First-principles data

* HgBeTe2 in Pna21: r2SCAN and r2SCAN+rVV10 (remark: signs depend on the cell's orientation) ionic Pockels coefficient r33 2.62 pm/V, ionic Pockels coefficient r23 -2.79 pm/V, ionic Pockels coefficient r51 -1.62 pm/V, ionic Pockels coefficient r42 -1.05 pm/V, ionic Pockels coefficient r13 -0.91 pm/V
* Cu2Al2SeS3 in C2, No. 5: DFT-r2SCAN (remark: signs depend on the cell's orientation) ionic Pockels coefficient r63 0.46 pm/V, ionic Pockels coefficient r22 -0.05 pm/V, ionic Pockels coefficient r52 0.39 pm/V, ionic Pockels coefficient r41 0.31 pm/V, ionic Pockels coefficient r43 0.51 pm/V
* ZnAlPS in R3m, No. 160: DFT-r2SCAN (remark: signs depend on the cell's orientation) ionic Pockels coefficient r33 0.28 pm/V, ionic Pockels coefficient r22 0.02 pm/V, ionic Pockels coefficient r51 0.10 pm/V, ionic Pockels coefficient r13 0.02 pm/V
* CdBe4Te5 in I-4m2, No. 119: r2SCAN and r2SCAN+rVV10 (remark: signs depend on the cell's orientation) ionic Pockels coefficient r51 0.14 pm/V, ionic Pockels coefficient r13 -0.70 pm/V
* BaBPO5 in P3221: DFT-r2SCAN (remark: signs depend on the cell's orientation) ionic Pockels coefficient r11 0.31 pm/V, ionic Pockels coefficient r41 0.28 pm/V
* CaAu2F12 in C2, No. 5: r2SCAN and r2SCAN+rVV10 (remark: signs depend on the cell's orientation) ionic Pockels coefficient r61 -0.59 pm/V, ionic Pockels coefficient r32 -0.57 pm/V, ionic Pockels coefficient r43 -0.39 pm/V, ionic Pockels coefficient r52 -0.33 pm/V, ionic Pockels coefficient r22 0.17 pm/V, ionic Pockels coefficient r12 -0.17 pm/V